DFT results

Calculations on La1 Mg2 Zn2 [#139] with DFT (PBEsol) yield a magnetic moment per formula unit of 0.00 μB. With DFT (PBE), we obtain for D1a TiCu4 a magnetic moment of 0.00 μB per formula unit. Calculations on delafossite palladium cobaltate with r2SCAN meta-GGA yield a total spin moment per formula unit of 0.00 μB. With r2SCAN meta-GGA, we obtain for Ba4 Cd1 Ir5 [#12] a net moment of 0.00 μB/formula unit. Calculations on Sr5Bi2Sb2 [Cmce] with r2SCAN+rVV10 yield a magnetic moment of 0.00 μB per formula unit. With HSE06 hybrid DFT, we obtain for Nb2 O8 Ti1 V1 [#44] (remark: another spin order may be lower) a total magnetic moment of 3.0 μB/formula unit. Calculations on cerium sesquioxide [#164] with rVV10 yield a total spin moment of 2.0 μB per formula unit. Calculations on PuSbTe [P4/nmm] with DFT (PBEsol) (remark: other calculations of this phase find no net moment) yield a total magnetic moment per formula unit of 4.90 μ_B. Calculations on KCu2O2 [Cmcm] with r2SCAN+U (remark: the magnetic order is undecided) yield a magnetic moment of 1.0 μB/formula unit. With r2SCAN meta-GGA, we obtain for hafnium lead carbide MAX phase a magnetic moment of 0.00 μB/formula unit. Calculations on Nb1 O8 Ti2 V1 [#44] with DFT (PBEsol) (remark: another spin order may be lower) yield a magnetic moment of 1.96 μB/formula unit. Calculations on Cs1 Pa2 Rb1 S6 [#225] with r2SCAN+rVV10 yield a net moment of 0.00 μB/formula unit.